We ran PET-OMat-S (machine-learned potential) on InV3O6 [R3] and found that its unit cell volume (hexagonal axes, 30 atoms) is 339.8 Å³.
We ran r²SCAN+rVV10 on Bi4Fe2O9 [P1] and found that its unit cell volume is 700.6 Å³ and its number of atoms in the cell is 45.
When ZnCdTe2 [P3m1] is calculated with DFT-PBEsol, the unit cell volume is 123.0 Å³ and the number of formula units Z is 1.
We ran DFT-PBE on ZnEuSi [P63/mmc] and found that its unit cell volume is 131.8 Å³, its number of formula units Z is 2 and its volume per atom is 21.97 Å³.
When cubic perovskite MgCsCl3 is calculated with DFT (LDA), the unit cell volume (Z = 1) is 120.7 Å³.
We ran DFT-PBE on PtYb [Pm-3m] and found that its unit cell volume (2 atoms) is 41.92 Å³.
We ran PET-OMat-S (machine-learned potential) on MgSbTe2Br [C2/m] and found that its unit cell volume (Z = 4) is 660.8 Å³ and its volume per atom is 33.04 Å³.
We ran DFT-r2SCAN on Zr3CoAs2 [Pnma] and found that its unit cell volume (Z = 4) is 431.3 Å³.
We ran DFT-PBEsol on Cd2InFe3 [P4/mmm] and found that its unit cell volume is 92.89 Å³ and its number of formula units Z is 1.
When Sn3CSi2 [Imm2] is calculated with r²SCAN+rVV10, the unit cell volume (12 atoms) is 283.4 Å³.
We ran DFT-r2SCAN on Ta2CdO6 [Cc] and found that its unit cell volume (36 atoms) is 460.1 Å³.
When MoTiSiGe [Pmm2] is calculated with PET-OMAD-S (machine-learned potential), the unit cell volume (8 atoms) is 121.3 Å³ and the volume per atom is 15.16 Å³.
We ran PBE0 on PtTe [R-3m] and found that its unit cell volume (hexagonal axes) is 276.8 Å³ and its number of formula units Z is 6.
We ran DFT-r2SCAN on AuPd9Nb2 [P4/mmm] and found that its unit cell volume is 184.8 Å³, its number of atoms in the cell is 12 and its volume per atom is 15.40 Å³.
We ran MACE-MPA-0 (machine-learned potential) on CdGeAsP [I212121] and found that its unit cell volume is 393.6 Å³ and its number of atoms in the cell is 16.
We ran DFT-PBEsol on Al6Ni [R-3m] and found that its unit cell volume (hexagonal axes, 21 atoms) is 315.9 Å³.
When NiCo2Si6 [I4/mmm] is calculated with DFT-PBE, the unit cell volume is 232.9 Å³ and the number of formula units Z is 2.
When BiHgSb [C2/m] is calculated with r²SCAN+rVV10, the unit cell volume is 363.1 Å³ and the number of formula units Z is 4.
We ran DFT-PBEsol on RbCl2 [I4/mmm] and found that its unit cell volume (12 atoms) is 409.1 Å³ and its volume per atom is 34.09 Å³.
When BIBO (BiB3O6) is calculated with BEEF-vdW, the unit cell volume (Z = 2) is 246.6 Å³.
When MnInGaO4 [R3m] is calculated with DFT-PBE (remark: not the ground state), the unit cell volume (hexagonal axes) is 262.6 Å³ and the number of formula units Z is 3.
We ran DFT-r2SCAN on TiY5N4 [C2/m] and found that its unit cell volume is 338.0 Å³ and its number of atoms in the cell is 20.
When NbZrO4 [P4/mmm] is calculated with DFT-r2SCAN, the unit cell volume is 63.68 Å³ and the number of formula units Z is 1.
We ran vdW-DF-cx on MgLiKSe2 [I-4m2] and found that its unit cell volume (10 atoms) is 253.7 Å³.